Computed values

Formula, Symmetry, Method, Remark, Result
CuGa3As2Te2, "P-4m2, #115", r2SCAN+rVV10, -, crystallographic density D_x 5.71 g cm⁻³; decomposition energy (negative if stable) 16 meV per atom; energy of cohesion 3.41 eV per atom
LaRuSn, "P4/nmm, #129", GGA-PBEsol, -, wavenumber of the lowest-lying optical phonon at the Brillouin zone centre (negative if imaginary) 73.65 cm^-1; basal-plane ρ_e-ph at 300 K 104.1 μΩ cm; ρ_ph(300 K) along c 84.36 μΩ cm; e-ph coupling constant 0.634; electron mean free path at 300 K 2.007 nm
melt-quenched amorphous Si20.5Mg16.4Ti4.1O46.1N13, -, a learned potential, -, dens. 2.808 g cm⁻³; atom density 80.984 atoms/nm³; average cation coordination number 4.429
Sr3GeAs4, Pnma, r2SCAN+rVV10, -, E above hull 66 meV per atom; energy of cohesion 3.75 eV per atom; crystallographic density D_x 4.85 g cm⁻³
La2Ti2O5S2, "I4/mmm, #139", r²SCAN, -, electron mass m* in the basal (ab) plane 0.63 m0
Ti2V3C5, C2/m, r²SCAN, -, average volume per atom 9.4 Å3/atom
"melt-quenched amorphous arsenic-antimony-tellurium (29 at.% As, 20 at.% Sb and 51 at.% Te)", -, r2SCAN+rVV10, a learned potential made the glass, mass density ρ_m 5.59 g cm⁻³
BaO-terminated BaZrO3 (001) (cubic perovskite type) with a Ta (110) overlayer, -, r2SCAN+rVV10, this method failed a lab check: a work of adhesion's change between two substrates, separation work 1.08 J/m^2; work of adhesion (capped at twice the metal surface energy) 1.08 J/m^2; wetting angle θ 128 deg
La2Ni3Ga6, "P-62m, #189", r²SCAN, -, 4s orbital population per Ga atom (occupied states) 1.1; mean energy of the filled gallium 4s states measured from the Fermi level -6.23 eV; 4p orbital population per Ga atom (occupied states) 2.1; mean energy of the filled gallium 4p states measured from the Fermi level -3.12 eV
TaMo2B2, "P4/mbm, #127", r²SCAN, -, C11 574 GPa; C12 152 GPa; C13 173 GPa; C33 542 GPa; C44 188 GPa; C66 154 GPa
PdGa2, Cmce, r²SCAN, -, 400–700 nm absorption cross section per volume of a sphere in water in the small-particle limit 17 μm²/μm³; 700–1350 nm absorption cross section per volume of a sphere in water in the small-particle limit 3.0 μm²/μm³
ScTiCo4, "F-43m, #216", r²SCAN, -, Curie point 834 K; T_MF 1220 K; Curie-Weiss temperature θ_CW 1220 K; width of the magnon spectrum 881 meV